Simulation summary

Formula; Symmetry; Theory; Electrons' mean free path at 300 K [nm]
LaIr2; Fd-3m; DFT (PBEsol); 6.693